Task: estimate the DFT (r2SCAN) result for TiFe2Al (Fm-3m).
Answer: volume of the unit cell (Z = 4) 194.2 Å³ and volume per atom 12.14 Å³

Q: What does hybrid DFT (HSE06) give for Cs2Rb2OBr2 (I4/mmm)?
A: The unit cell volume (Z = 2) is 583.9 Å³ and the volume per atom is 41.71 Å³.

Q: What does DFT (PBEsol) give for MoTa (P4/nmm)?
A: The unit cell volume is 65.51 Å³, the number of formula units Z is 2 and the volume per atom is 16.38 Å³.

Q: What does DFT (PBEsol) give for Al8Pt3Pd (Pm-3m)?
A: The cell volume V is 204.5 Å³ and the number of atoms in the cell is 12.

Task: estimate the DFT (r2SCAN) result for CsYSe2 (P-3m1).
Answer: unit-cell volume (Z = 1) 131.8 Å³

Task: estimate the DFT (r2SCAN) result for Ni2HfMg (P4/mmm).
Answer: unit-cell volume 60.80 Å³ and number of formula units Z 1

Task: estimate the hybrid DFT (HSE06) result for In3Rh4Sc (R-3m).
Answer: unit-cell volume (hexagonal axes, Z = 3) 391.3 Å³ and volume per atom 16.30 Å³

Q: What does r2SCAN+U give for NiLiCl3 (Fddd)?
A: The cell volume (80 atoms) is 1532 Å³.

Task: estimate the DFT (r2SCAN) result for Hf4Fe4Ge7 (I4/mmm).
Answer: unit-cell volume (Z = 4) 921.0 Å³ and volume per atom 15.35 Å³

Task: estimate the DFT (PBE) result for elpasolite CrKRb2F6.
Answer: unit cell volume 721.4 Å³ and number of formula units Z 4

Task: estimate the DFT (r2SCAN) result for InNi4Sc (F-43m).
Answer: unit cell volume 319.3 Å³ and number of formula units Z 4

Task: estimate the DFT (PBE) result for Pt (platinum) (Fm-3m).
Answer: unit cell volume 62.31 Å³ and number of atoms in the cell 4

Task: estimate the DFT (PBEsol) result for HgCdSe2 (P3m1).
Answer: volume of the conventional unit cell (8 atoms) 228.0 Å³ and volume per atom 28.50 Å³

Q: What does r2SCAN+rVV10 give for Ir4RbSb2 (Cmmm)?
A: The cell volume V is 314.2 Å³, the number of atoms in the cell is 14 and the volume per atom is 22.44 Å³.

Q: What does DFT (PBEsol) give for Co2GdGe2 (I4/mmm) (remark: not the ground state)?
A: The cell volume V is 154.2 Å³ and the number of atoms in the cell is 10.

Task: estimate the optB86b-vdW result for BaCuSF (barium copper sulfur fluoride) (P4/nmm).
Answer: volume of the unit cell 149.8 Å³ and number of atoms in the cell 8

Task: estimate the r2SCAN+rVV10 result for Au2Sr5N2 (C2/m).
Answer: unit cell volume (18 atoms) 522.4 Å³

Q: What does r2SCAN+rVV10 give for PbSnS2 (P21/c)?
A: The conventional cell volume (Z = 4) is 405.3 Å³.

Task: estimate the DFT (r2SCAN) result for TaReOsAl (F-43m).
Answer: unit-cell volume (Z = 4) 240.8 Å³

Q: What does HSEsol give for Zn16Cd15HgSe32 (I-4m2)?
A: The unit cell volume (128 atoms) is 3201 Å³ and the volume per atom is 25.01 Å³.

Task: estimate the PET-OMAD-S (machine-learned potential) result for SnY4Mg3 (R-3m).
Answer: unit cell volume (hexagonal axes, 24 atoms) 622.1 Å³ and volume per atom 25.92 Å³

Q: What does SOGGA give for SrCsH2F (P4/mmm)?
A: The conventional cell volume (5 atoms) is 108.6 Å³ and the volume per atom is 21.71 Å³.

Task: estimate the PBE+D3(BJ) result for berndtite (tin disulfide) (P-3m1).
Answer: cell volume V (3 atoms) 67.54 Å³

Task: estimate the MACE-MPA-0 (machine-learned potential) result for Ga3Ni (P4_2/mnm).
Answer: volume of the conventional unit cell (16 atoms) 262.7 Å³